Computed values

Calculations on Mn3Sn [Pm-3n] with r2SCAN+rVV10 (remark: not the ground state) yield a magnetization M of 2.82 μ_B/atom.
With r²SCAN, we obtain for Co8Pt3 [C2/m, monoclinic] a magnetization M of 1.47 μ_B/atom.
Calculations on CrNiPt [Imm2] with r²SCAN yield a magnetization M of 0.00 μ_B/atom.
With r²SCAN, we obtain for Zr2N2Se [P6_3/mmc, hexagonal] a magnetization M of 0.00 μ_B/atom.
Calculations on CsCl-type ZrCu with r²SCAN yield a magnetization M of 0.39 μ_B/atom.
Calculations on Pd5Bi [C2/m] with r²SCAN yield a magnetization M of 0.00 μ_B/atom.
With r2SCAN+rVV10, we obtain for Lu3As2Se [Immm, orthorhombic] a magnetization M of 0.00 μ_B/atom.
Calculations on K2UCl6 [P-1, triclinic] with r2SCAN+U yield a magnetization M of 0.22 μ_B/atom.
With r²SCAN, we obtain for CaVC [P-1, triclinic] a magnetization M of 0.00 μ_B/atom.
Calculations on SrNi2(PO4)2 [P-1, triclinic] with r2SCAN+U yield a magnetization M of 0.00 μ_B/atom.
Calculations on Y2MoO5(O2) [P2_1/c, monoclinic] with r2SCAN+rVV10 yield a magnetization M of 0.00 μ_B/atom.
Calculations on Co3AgAl4 [P3m1, trigonal] with v2-sregTM yield a magnetization M of 0.55 μ_B/atom.